According to HSE06, monoclinic zinc aluminum oxide (ZnAl₄O₇) in C2/c, No. 15 has an electronic permittivity of 2.73, a refractive index of 1.65, a birefringence of 0.038, a reflectance below the gap of 0.061 and an electronic polarisability of 11.9 Å³ per formula unit.
At the r2SCAN+U and HSE06 level, double perovskite Sr₂CoUO₆ shows an electronic permittivity of 4.16, an ionic permittivity of 9.92, a refractive index of 2.04, a birefringence of 0.013, a reflectance below the gap of 0.117 and an electronic polarisability of 16.9 Å³ per formula unit.
According to HSE06, Ba2LaCu2NbO8 in I4/mcm has an electronic permittivity of 4.94, a refractive index of 2.22, a birefringence of 0.165, a reflectance below the gap of 0.144 and an electronic polarisability of 25.7 Å³ per formula unit.
At the r²SCAN level, monoclinic CsHS₂O₆F₂ in C2/c, No. 15 (remark: has imaginary modes) shows an electronic permittivity of 2.11, a refractive index of 1.45, a birefringence of 0.048, a reflectance below the gap of 0.034, an electronic polarisability of 12.3 Å³ per formula unit and a highest polar longitudinal frequency of 1511 cm-1.
At the HSE06 level, FePO4·2H2O in P21/c shows an electronic permittivity of 2.89, a refractive index of 1.70, a birefringence of 0.045, a reflectance below the gap of 0.067 and an electronic polarisability of 10.5 Å³ per formula unit. Measurements on FePO4·2H2O (P21/c) find a refractive index of 1.725 (phosphosiderite, at 589 nm, single listed value) and a size of the birefringence of 0.046 (phosphosiderite, at 589 nm).
At the r²SCAN level, tetragonal rubidium strontium vanadium oxide (Rb₂SrV₄O₁₂) in P4/nbm, No. 125 shows an electronic permittivity of 3.05, a refractive index of 1.75, a birefringence of 0.062, a reflectance below the gap of 0.074, an electronic polarisability of 32.5 Å³ per formula unit and a highest polar longitudinal frequency of 1026 cm-1.
At the r2SCAN and r2SCAN+rVV10 level, Ba4Te3Se in Cmmm shows an electronic permittivity of 5.26, an ionic permittivity of 6.45, a refractive index of 2.29, a birefringence of 0.002, a reflectance below the gap of 0.154 and an electronic polarisability of 46.3 Å³ per formula unit.
At the HSE06 level, BaNi3V2O8(OH)2 in R-3m shows an electronic permittivity of 3.81, a refractive index of 1.95, a birefringence of 0.004, a reflectance below the gap of 0.104 and an electronic polarisability of 24.1 Å³ per formula unit.
At the r2SCAN+U and HSE06 level, cubic cobalt chromium selenide (Co₃CrSe₄) in P4̄3m, No. 215 shows an electronic permittivity of 8.22, an ionic permittivity of 4.62, a refractive index of 2.87, a birefringence of 0.610, a reflectance below the gap of 0.233 and an electronic polarisability of 31.3 Å³ per formula unit.
At the r²SCAN level, tetragonal Rb₂KInF₆ (remark: has imaginary modes) shows an electronic permittivity of 2.03, an ionic permittivity of 5.66, a refractive index of 1.43, a birefringence of 0.008, a reflectance below the gap of 0.031 and an electronic polarisability of 11.4 Å³ per formula unit.
According to HSE06, monoclinic Gd₂Si₂O₇ in P2₁/c, No. 14 has an electronic permittivity of 3.35, a refractive index of 1.83, a birefringence of 0.029, a reflectance below the gap of 0.086 and an electronic polarisability of 13.7 Å³ per formula unit.
At the HSE06 level, Ba2Cu2SeSF2 in P4mm shows an electronic permittivity of 4.83, a refractive index of 2.20, a birefringence of 0.305, a reflectance below the gap of 0.140 and an electronic polarisability of 21.1 Å³ per formula unit.